Within Eliashberg theory (on r2SCAN's linear response, with PBEsol's spin-orbit correction), Th2CN (R-3m) is found to have a Sommerfeld coefficient γ in r2SCAN, with any correction for spin-orbit coupling of 8.11 mJ/(mol K²), a superconducting temperature by anisotropic Eliashberg theory in r2SCAN, with any correction for spin-orbit coupling of 16.0 K, an electron-phonon coupling λ of 0.95, a superconducting temperature by isotropic Eliashberg theory of 16.1 K, a spread of the superconducting gap over the Fermi surface in r2SCAN, with any correction for spin-orbit coupling of 8 % and a London penetration depth without defects in r2SCAN, with any correction for spin-orbit coupling of 56 nm.

Within Eliashberg theory (on r2SCAN's linear response, with PBEsol's spin-orbit correction), InSb-IV (Cmcm) is found to have a Sommerfeld coefficient γ in r2SCAN, with any correction for spin-orbit coupling of 3.54 mJ/(mol K²), a superconducting temperature by anisotropic Eliashberg theory in r2SCAN, with any correction for spin-orbit coupling of 4.0 K, an electron-phonon coupling λ of 0.93, a superconducting temperature by isotropic Eliashberg theory of 3.9 K, a spread of the superconducting gap over the Fermi surface in r2SCAN, with any correction for spin-orbit coupling of 23 % and a London penetration depth without defects in r2SCAN, with any correction for spin-orbit coupling of 44 nm. Experimentally, InSb (like A5) has a superconducting temperature of 4.8 K (quenched from 170 kbar into liquid nitrogen).

Within r2SCAN with the coupling to phonons, TiNb<sub>2</sub>C<sub>3</sub> (Immm) is found to have a Sommerfeld coefficient γ in r2SCAN, with any correction for spin-orbit coupling of 7.42 mJ/(mol K²).

NaPt4Cd8 (I4/mmm) was studied in Eliashberg theory (on r2SCAN's linear response, with PBEsol's spin-orbit correction), where its Sommerfeld coefficient γ in r2SCAN, with any correction for spin-orbit coupling equals 14.90 mJ/(mol K²), its superconducting temperature by anisotropic Eliashberg theory in r2SCAN, with any correction for spin-orbit coupling equals 0.5 K, its electron-phonon coupling λ equals 0.446, its superconducting temperature by isotropic Eliashberg theory in r2SCAN, with any correction for spin-orbit coupling equals 0.3 K, its London penetration depth without defects in r2SCAN, with any correction for spin-orbit coupling equals 43 nm and its coherence length without defects in r2SCAN, with any correction for spin-orbit coupling equals 2958 nm.

BaAg<sub>4</sub>Ge<sub>2</sub> (Cmmm) was studied in r2SCAN with the coupling to phonons, where its Sommerfeld coefficient γ in r2SCAN, with any correction for spin-orbit coupling equals 9.74 mJ/(mol K²).

Within Eliashberg theory (on r2SCAN's linear response, with PBEsol's spin-orbit correction), ZrTaOs (Imma) is found to have a Sommerfeld coefficient γ in r2SCAN, with any correction for spin-orbit coupling of 6.92 mJ/(mol K²), a superconducting temperature by anisotropic Eliashberg theory in r2SCAN, with any correction for spin-orbit coupling of 0.7 K, an electron-phonon coupling λ of 0.44, a superconducting temperature by isotropic Eliashberg theory of 0.6 K, a London penetration depth without defects in r2SCAN, with any correction for spin-orbit coupling of 65 nm and a coherence length without defects in r2SCAN, with any correction for spin-orbit coupling of 585 nm.

YZnSn (P6<sub>3</sub>/mmc) was studied in Eliashberg theory (on r2SCAN's linear response, with PBEsol's spin-orbit correction), where its Sommerfeld coefficient γ in r2SCAN, with any correction for spin-orbit coupling equals 1.24 mJ/(mol K²), its superconducting temperature by anisotropic Eliashberg theory in r2SCAN, with any correction for spin-orbit coupling equals 0.0 K, its electron-phonon coupling λ equals 0.14, its superconducting temperature by isotropic Eliashberg theory in r2SCAN, with any correction for spin-orbit coupling equals 0.0 K, its product of λ and the phonons' mean square energy in r2SCAN, with any correction for spin-orbit coupling equals 37 meV² and its logarithmic mean energy of the phonons that couple equals 14.1 meV.

Pb<sub>3</sub>Sb<sub>8</sub> (R-3m) was studied in Eliashberg theory (on r2SCAN's linear response, with PBEsol's spin-orbit correction), where its Sommerfeld coefficient γ in r2SCAN, with any correction for spin-orbit coupling equals 5.94 mJ/(mol K²), its superconducting temperature by anisotropic Eliashberg theory in r2SCAN, with any correction for spin-orbit coupling equals 0.0 K, its electron-phonon coupling λ equals 0.33, its superconducting temperature by isotropic Eliashberg theory equals 0.0 K, its product of λ and the phonons' mean square energy in r2SCAN, with any correction for spin-orbit coupling equals 30 meV² and its logarithmic mean energy of the phonons that couple in r2SCAN, with any correction for spin-orbit coupling equals 6.9 meV.

Within r2SCAN with the coupling to phonons, Sr2CuSi3 (Fmmm) is found to have a Sommerfeld coefficient γ in r2SCAN, with any correction for spin-orbit coupling of 1.92 mJ/(mol K²).

Dy<sub>2</sub>NiAs<sub>2</sub> (P6<sub>3</sub>/mmc) was studied in r2SCAN with the coupling to phonons, where its Sommerfeld coefficient γ in r2SCAN, with any correction for spin-orbit coupling equals 3.04 mJ/(mol K²).

Y<sub>3</sub>InN<sub>2</sub> (P6<sub>3</sub>/mmc) was studied in r2SCAN with the coupling to phonons, where its Sommerfeld coefficient γ in r2SCAN, with any correction for spin-orbit coupling equals 7.50 mJ/(mol K²).

Within Eliashberg theory (on r2SCAN's linear response, with PBEsol's spin-orbit correction), Zr<sub>6</sub>AuBi<sub>2</sub> (P-62m) is found to have a Sommerfeld coefficient γ in r2SCAN, with any correction for spin-orbit coupling of 17.09 mJ/(mol K²), a superconducting temperature by anisotropic Eliashberg theory in r2SCAN, with any correction for spin-orbit coupling of 0.0 K, an electron-phonon coupling λ of 0.33, a superconducting temperature by isotropic Eliashberg theory of 0.0 K, a product of λ and the phonons' mean square energy in r2SCAN, with any correction for spin-orbit coupling of 84 meV² and a logarithmic mean energy of the phonons that couple in r2SCAN, with any correction for spin-orbit coupling of 13.8 meV.

TiAl<sub>4</sub>C<sub>4</sub> (P-3m1) (spin-orbit: if heavy) was studied in r2SCAN with the coupling to phonons, where its Sommerfeld coefficient γ in r2SCAN, with any correction for spin-orbit coupling equals 3.75 mJ/(mol K²).

Within Eliashberg theory (on r2SCAN's linear response, with PBEsol's spin-orbit correction), TaNbCu2Al2 (Amm2) is found to have a Sommerfeld coefficient γ in r2SCAN, with any correction for spin-orbit coupling of 8.43 mJ/(mol K²), a superconducting temperature by anisotropic Eliashberg theory in r2SCAN, with any correction for spin-orbit coupling of 0.0 K, an electron-phonon coupling λ in r2SCAN, with any correction for spin-orbit coupling of 0.27, a superconducting temperature by isotropic Eliashberg theory in r2SCAN, with any correction for spin-orbit coupling of 0.0 K, a product of λ and the phonons' mean square energy of 138.9 meV² and a logarithmic mean energy of the phonons that couple in r2SCAN, with any correction for spin-orbit coupling of 19.4 meV.

Within Eliashberg theory (on r2SCAN's linear response, with PBEsol's spin-orbit correction), HfNbInC (P-3m1) is found to have a Sommerfeld coefficient γ in r2SCAN, with any correction for spin-orbit coupling of 2.65 mJ/(mol K²), a superconducting temperature by anisotropic Eliashberg theory in r2SCAN, with any correction for spin-orbit coupling of 0.0 K, an electron-phonon coupling λ of 0.22, a superconducting temperature by isotropic Eliashberg theory of 0.0 K, a product of λ and the phonons' mean square energy in r2SCAN, with any correction for spin-orbit coupling of 206 meV² and a logarithmic mean energy of the phonons that couple in r2SCAN, with any correction for spin-orbit coupling of 20.6 meV.

La2Rh5PdB4 (Pmmm) (spin-orbit: if heavy) was studied in r2SCAN with the coupling to phonons, where its Sommerfeld coefficient γ in r2SCAN, with any correction for spin-orbit coupling equals 14.87 mJ/(mol K²).

Ti<sub>3</sub>CuO (Cmcm) was studied in r2SCAN with the coupling to phonons, where its Sommerfeld coefficient γ in r2SCAN, with any correction for spin-orbit coupling equals 14.38 mJ/(mol K²).

Y5SiTe5 (C2/m) was studied in Eliashberg theory (on r2SCAN's linear response, with PBEsol's spin-orbit correction), where its Sommerfeld coefficient γ in r2SCAN, with any correction for spin-orbit coupling equals 7.28 mJ/(mol K²), its superconducting temperature by anisotropic Eliashberg theory in r2SCAN, with any correction for spin-orbit coupling equals 0.0 K, its electron-phonon coupling λ equals 0.18, its superconducting temperature by isotropic Eliashberg theory in r2SCAN, with any correction for spin-orbit coupling equals 0.0 K, its product of λ and the phonons' mean square energy in r2SCAN, with any correction for spin-orbit coupling equals 56 meV² and its logarithmic mean energy of the phonons that couple in r2SCAN, with any correction for spin-orbit coupling equals 13.8 meV.

ZrTiN<sub>2</sub> (R-3m) (spin-orbit: if heavy) was studied in r2SCAN with the coupling to phonons, where its Sommerfeld coefficient γ in r2SCAN, with any correction for spin-orbit coupling equals 6.59 mJ/(mol K²).